Calculations on orthorhombic MgPd2As (Cmcm, No. 63) with r2SCAN yield a field gradient Vzz (Mg) of 1.02 ×10²¹ V/m², a field gradient's asymmetry (Mg) of 0.57, a quadrupole coupling size (Mg) of 4.92 MHz, a highest NQR line (Mg) of 1.40 MHz, a field gradient Vzz (As) of -6.16 ×10²¹ V/m² and a field gradient's asymmetry (As) of 0.53.
With r2SCAN, we obtain for orthorhombic IrPd2Ga2 (Cmmm, No. 65) a resistivity times mean free path along worst axis of 24.1 ×10⁻¹⁶ Ω m².
Calculations on CaMgZn (Cmcm) with r2SCAN yield a colour CIELAB (L*) of 90, a colour CIELAB (a*) of -2, a colour CIELAB (b*) of 4 and a colour CIELAB (C*) of 5.
Calculations on hexagonal Nb6Mn6Zn2GeSi3 (P-6, No. 174) with r2SCAN yield a bulk modulus of 147 GPa.
Calculations on Sc2Mn3Ir (C2/m) with r2SCAN yield a lead of the lowest order, collinear or not, over parallel spins of 215 meV per magnetic atom.
Calculations on holes in NaZnF3 (Pnma) with r2SCAN+SOC yield a highest power factor over relaxation time (300 K) of 37 ×10¹⁰ W/(m K² s), a highest power factor over relaxation time (600 K) of 63 ×10¹⁰ W/(m K² s) and a highest power factor over relaxation time (900 K) of 78 ×10¹⁰ W/(m K² s).
Calculations on electrons in CaCdGe (P-62m) with HSE06+SOC yield a Seebeck coefficient at 300 K (doping 1e+18 per cm³) of -8 μV/K, a Seebeck coefficient at 300 K (doping 1e+19 per cm³) of -10 μV/K, a Seebeck coefficient at 300 K (doping 1e+20 per cm³) of -58 μV/K and a Seebeck coefficient at 300 K (doping 1e+21 per cm³) of -47 μV/K.
Calculations on SrLaZnTaO6 (Pc) with HSE06 yield a theoretical least direct gap of 5.67 eV, a density of 7.35 g/cm³ and an energy above competing phases of 10 meV/atom.
With r2SCAN, we obtain for tetragonal Cu7Ag (P4/mmm, No. 123) a unscreened plasma energy of free electrons of 8.62 eV, a plasmonic quality −ε1/ε2 at 633 nm of 1.4, a sunlight absorbed by an opaque piece of 19 %, a daylight through a 10 nm film of 41 %, a width of hyperbolic range of 0.00 eV and a mean interband ε2 from 800 to 2500 nm of 2.8.
With r2SCAN, we obtain for tetragonal ZrNi9Sn2 (P4/mmm, No. 123) a width of hyperbolic range of 0.00 eV and a mean interband ε2 from 800 to 2500 nm of 55.
With optB88-vdW, we obtain for tetragonal RhAg4 (I4/m, No. 87) a density of states within about 0.4 eV of the Fermi level of 0.654 states/eV per atom.
Calculations on tetradymite-type Sb2Te2Se (R-3m) with r2SCAN+SOC (remark: The undoped crystal's own electrons and holes change the coefficient by 10 μV/K or more up to 10¹⁸ per cm³ at 300 K, up to 10¹⁹ at 600 K and up to 10²⁰ at 900 K, and the second set's often at heavier doping and lower temperature too. Those values hang on the gap, and on giving electrons and holes the same relaxation time. r2SCAN usually makes a gap too narrow. HSE06 gives these bands a gap of 0.03 eV) yield a undoped Seebeck coefficient with scattering by density of states (900 K) of -27 μV/K.
Calculations on tetragonal Cu2GeSiAs4 (I-4, No. 82) with r2SCAN yield an electrons per atom (filled shells, Cu 3d) of 9.7, a band centre from the Fermi level (filled shells, Cu 3d) of -2.98 eV, an electrons per atom (filled shells, Ge 4s) of 1.4, a band centre from the Fermi level (filled shells, Ge 4s) of -9.19 eV, an electrons per atom (filled shells, Ge 4p) of 2.4 and an electrons per atom (filled shells, Si 3p) of 2.5.
Calculations on orthorhombic BaY2GeN4 (Cmcm, No. 63) with r2SCAN yield a rms displacement along one axis at 0 K (Ba) of 0.037 Å, a rms displacement along one axis at 0 K (Y) of 0.034 Å, a rms displacement along one axis at 0 K (Ge) of 0.034 Å and a rms displacement along one axis at 0 K (N) of 0.057 Å.
Calculations on orthorhombic PdPt4Au2 (Cmmm, No. 65) with r2SCAN yield a states at the Fermi level of 1.15 per eV per atom.
Calculations on cubic MgCoRuSn (F-43m, No. 216) with r2SCAN yield a states at Fermi level with spin-orbit coupling of 0.29 per eV per atom.
Calculations on orthorhombic TmNiSn (Pnma, No. 62) with r2SCAN yield a plasma frequency of 3.71 eV, a rms Fermi velocity of 4.64 ×10⁵ m/s, a resistivity times mean free path of 17.5 ×10⁻¹⁶ Ω m², a lowest plasma frequency of 3.30 eV, a highest plasma frequency of 4.41 eV and a resistivity times mean free path along best axis of 12.1 ×10⁻¹⁶ Ω m².
With r2SCAN, we obtain for Ba4PdSn (C2/c) a mean Bader basin volume (Ba) of 39.9 Å³, a mean Bader basin volume (Pd) of 41.3 Å³ and a mean Bader basin volume (Sn) of 64.6 Å³.
Calculations on orthorhombic In2SiF6 (Fmmm, No. 69) with r2SCAN+rVV10 yield a theoretical band gap of 2.51 eV.
With r2SCAN+D3(BJ), we obtain for trigonal Hf2SnS2Se4 (P3m1, No. 156) (uniaxial strain ε = +1% along [11-20]) (remark: without LO-TO splitting) a top optical phonon of 329 cm⁻¹.
Calculations on monoclinic NdY3S6 (P21/m, No. 11) with r2SCAN shifted to the HSE06 gap (remark: 4f levels left out) yield a theoretical onset above band gap of 0.66 eV, an onset of direct absorption at 10 per μm of 3.77 eV, a direct absorption at 589 nm of 0.030 per μm and an efficiency of an ideal solar cell 0.5 μm thick by direct absorption of 9.4 %.
Calculations on non-crystalline 50La2O3-38.7Al2O3-11.3ZrO2 (mol%) with r2SCAN+rVV10 (remark: a learned potential made the glass) yield a harmonic heat capacity (500 K) of 0.491 J/(g K) and a harmonic heat capacity (600 K) of 0.508 J/(g K).
With r2SCAN+rVV10, we obtain for monoclinic Sr6RhAu (C2/m, No. 12) a theoretical band gap of 0.00 eV.
Calculations on Nb2GeSiSb2 (P-4m2) with r2SCAN yield a plasma frequency of 2.24 eV, a rms Fermi velocity of 4.55 ×10⁵ m/s, a resistivity times mean free path of 47.8 ×10⁻¹⁶ Ω m², a lowest plasma frequency of 2.14 eV, a highest plasma frequency of 2.28 eV and a resistivity times mean free path along best axis of 44.1 ×10⁻¹⁶ Ω m².